Simulation summary

| Compound | Space group | System | Theory | Result |
|---|---|---|---|---|
| ThSnTe3 | P21/m, No. 11 | - | r2SCAN+rVV10 | formation enthalpy -0.95 eV/atom |
| silicon | Ia-3, No. 206 | - | DFT (r2SCAN) | mean atoms-in-molecules (AIM) basin volume for Si 18.4 Å^3 |
| 1T-CrTe2 | P-3m1 | - | r2SCAN+rVV10 | ε_2^inter(3 eV) 9.2; ε_2^inter(5 eV) 6.9 |
| HfTiAu6 | Pmm2 | - | DFT (r2SCAN) | C11 261 GPa; C12 120 GPa; C13 110 GPa; C22 207 GPa; C23 146 GPa; C33 267 GPa |
| C10H10F4N3NbO | Cc, No. 9 | - | r2SCAN+rVV10 | V_zz(Nb) 5.02 ×10²¹ V/m²; asymmetry parameter η of the Nb EFG tensor 0.80; abs(C_Q) for Nb 38.9 MHz; highest ν_NQR(Nb) 6.13 MHz; V_zz(O) -0.87 ×10²¹ V/m²; asymmetry parameter η of the O EFG tensor 0.68 |
| K2Ce2PuS6 | C2/m | - | r2SCAN+rVV10 | Fermi-level DOS projected onto Ce 5d orbitals (per eV per Ce atom) 0.009; Fermi-level DOS projected onto Ce 4f orbitals (per eV per Ce atom) 4.86; Fermi-level DOS projected onto Pu 6d orbitals (per eV per Pu atom) 0.011; Fermi-level DOS projected onto Pu 5f orbitals (per eV per Pu atom) 2.45; Fermi-level DOS projected onto S 3p orbitals (per eV per S atom) 0.011 |
| Cu2GaAlS4 | I-4 | - | DFT (r2SCAN) | closest Al–S contact distance 2.27 Å; closest Ga–S contact distance 2.29 Å; closest Cu–S contact distance 2.30 Å |
| PdGeO3 | R-3, No. 148 | NM calculation | DFT (r2SCAN) | calculated energy gap 1.31 eV |
| Rb3TaTeSePo2 | Cm, No. 8 | - | DFT (r2SCAN) | calculated energy gap 1.57 eV |
| Ti5IrZn2 | I4/mmm | 193Ir Mössbauer spectrum | DFT (r2SCAN) | Ir isomer shift relative to Ir metal 1.90 mm/s |
| Hf2ScN | P63/mmc, No. 194 | (10-10)-plane biaxial strain: +1.5% | DFT (r2SCAN) | unit cell dimension c 15.89 Å; density ρ 9.603 g cm⁻³; average nearest-neighbor distance ⟨d_NN⟩ 2.486 Å; shortest Hf–neighbor distance in the first coordination shell 2.244 Å; longest center-to-vertex distance in the Hf coordination polyhedron 2.273 Å; lattice strain perpendicular to the (10-10) planes -0.804 % |
| Sr3ZnON2 | P4/mmm | - | r2SCAN + SOC | spin splitting of the valence band 0.00 meV; valence-band spin-splitting coefficient α 0.00 eV Å; spin-splitting energy ΔE (CB) 0.00 meV; linear spin-splitting coefficient of the conduction band 0.00 eV Å |
| Ti4CrIr3 | P4/mmm, No. 123 | - | DFT (r2SCAN) | net magnetization 0.018 T; spin polarisation at the Fermi level -21 % |
| KNa2VF6 | P21/c, No. 14 | - | r2SCAN+U | formation enthalpy -3.12 eV/atom |
| Na3HBrCl | P21/m | - | r2SCAN+rVV10 | ⟨q_Bader⟩(Na) 0.86 e; ⟨q_Bader⟩(H) -0.80 e; ⟨q_Bader⟩(Br) -0.89 e; ⟨q_Bader⟩(Cl) -0.90 e |
| Y3Ru2In | P4/mmm, No. 123 | - | hybrid DFT (HSE06) | bulk modulus B 92 GPa |